AgRhF4 (P-421m) | r²SCAN+rVV10 | magnetic moment per formula unit: 0.00 μB
NdPt3 (Pm-3m) | DFT (r2SCAN) (remark: other calculations of this phase find no net moment) | magnetic moment per formula unit: 2.87 μB
Tm2Ni2Pb (Cmmm) | DFT (r2SCAN) (remark: 4f moments left out) | magnetic moment: 0.00 μB/formula unit
C14 Laves phase NbFe2 | PW91 | magnetic moment: 2.10 μB/formula unit
Ti5C4N (R-3m) | r²SCAN+rVV10 | magnetic moment: 0.00 μB/formula unit
Tm3Rh8Sb4 (Fm-3m) | DFT (r2SCAN) (remark: 4f moments left out) | net magnetic moment: 0.00 μB/formula unit
Mg2InN (P-3m1) | DFT (r2SCAN) | magnetic moment per formula unit: 0.00 μB
copper zinc silicon sulfide (P-421m) | DFT (r2SCAN) | total spin moment per formula unit: 0.00 μB